{"formula": "tetragonal SrPb2Bi", "sg": "P4/mmm", "case": "+0.8% isotropic strain within the (110) plane", "xc": "HSE", "remark": "without LO-TO splitting", "top optical phonon [cm⁻¹]": 126}
{"formula": "monoclinic Y2NiZn", "sg": "P2_1/m", "xc": "r²SCAN", "phonon energy below which half of the resistivity at 77 K lies [meV]": 11}
{"formula": "baddeleyite-type HfO2", "case": "substitutional Mg on the Hf site next to Cu at an interstitial site", "xc": "HSE", "transition level above valence band (-1/-3) [eV]": 5.33, "transition level below conduction band (-1/-3) [eV]": 0.35}
{"formula": "MgSn4ZnO6", "case": "neutral Zn-on-Sn antisite defect (site 2 of 4) in a sheet, 36-atom supercell, referenced to the pure elements", "xc": "vdW-DF2", "remark": "doubtful: it includes the strain energy of another functional's geometry", "defect formation energy [eV]": 0.5}
{"formula": "rhombohedral ScCuOS", "sg": "R-3m", "case": "(11-20) face, 5.4 Å thick", "xc": "LDA", "surface electron affinity [eV]": 3.8}
{"formula": "La5Mo2O12", "sg": "P1", "xc": "r2SCAN+U", "largest spin moment within a sphere [μB]": 1.04}
{"formula": "Pb3BiO6", "sg": "R-3", "xc": "HSEsol", "density of states within about 0.2 eV of the Fermi level [states/eV per atom]": 0.092}
{"formula": "β-ZnP2", "sg": "P21/c", "case": "S on P's site, site 4e at 0.38 0.57 0.72", "xc": "HSE", "transition level above valence band (+1/0) [eV]": 0.69, "transition level below conduction band (+1/0) [eV]": 0.75, "transition level above valence band (0/-1) [eV]": 1.10, "transition level below conduction band (0/-1) [eV]": 0.34}
{"formula": "monoclinic RbTaP2O8", "sg": "C2/m", "case": "uniaxial strain ∥ [001]: +1.5%", "xc": "HSE06+BSE", "binding energy of the lowest direct exciton [eV]": 1.333, "energy of the lowest bright exciton [eV]": 4.158, "refractive index at 589 nm with excitons": 1.797}
{"formula": "rhombohedral Ba2LaSbO6", "sg": "R-3", "case": "hole transport", "xc": "HSE06 + SOC", "Seebeck coefficient at 300 K (doping 1e+18 per cm³) [μV/K]": 796, "Seebeck coefficient at 300 K (doping 1e+19 per cm³) [μV/K]": 597, "Seebeck coefficient at 300 K (doping 1e+20 per cm³) [μV/K]": 398, "Seebeck coefficient at 300 K (doping 1e+21 per cm³) [μV/K]": 197}
{"formula": "monoclinic Sr3Mn2VO9", "sg": "P2/c", "xc": "r2SCAN+U", "elastic constant (C11) [GPa]": 319, "elastic constant (C12) [GPa]": 71.7, "elastic constant (C13) [GPa]": 88.4, "elastic constant (C22) [GPa]": 263, "elastic constant (C23) [GPa]": 91.2, "elastic constant (C33) [GPa]": 324}
{"formula": "C10H16N6S", "sg": "P-1", "xc": "r2SCAN+rVV10", "electrons per atom (filled shells, C 2p)": 2.6, "band centre from the valence band top (filled shells, C 2p) [eV]": -5.78, "electrons per atom (filled shells, H 1s)": 0.6, "band centre from the valence band top (filled shells, H 1s) [eV]": -5.79, "electrons per atom (filled shells, N 2p)": 3.4, "band centre from the valence band top (filled shells, N 2p) [eV]": -4.96}
{"formula": "glassy Al0.6Ca0.4O0.762N0.359", "xc": "r²SCAN", "remark": "a learned potential made the glass", "static dielectric constant": 11.063}
{"formula": "orthorhombic CaLaSn4", "sg": "Cmcm", "xc": "r²SCAN", "states at the Fermi level per eV per atom of its element (Ca 3d)": 0.40, "states at the Fermi level per eV per atom of its element (La 5d)": 0.39, "states at the Fermi level per eV per atom of its element (La 4f)": 0.18, "states at the Fermi level per eV per atom of its element (Sn 5s)": 0.071, "states at the Fermi level per eV per atom of its element (Sn 5p)": 0.41}
{"formula": "rhombohedral GaTe", "sg": "R3m", "xc": "HSE06 + SOC", "undoped Seebeck coefficient (a, 600 K) [μV/K]": -453, "undoped Seebeck coefficient (a, 900 K) [μV/K]": -355, "undoped Seebeck coefficient (c, 600 K) [μV/K]": 334, "undoped Seebeck coefficient (c, 900 K) [μV/K]": 240}
{"formula": "tetragonal NbZnGa", "sg": "P4/nmm", "xc": "r²SCAN", "plasma frequency [eV]": 2.72, "rms Fermi velocity [×10⁵ m/s]": 5.00, "resistivity times mean free path [×10⁻¹⁶ Ω m²]": 36.4, "lowest plasma frequency [eV]": 2.59, "highest plasma frequency [eV]": 2.96, "resistivity times mean free path along best axis [×10⁻¹⁶ Ω m²]": 31.7}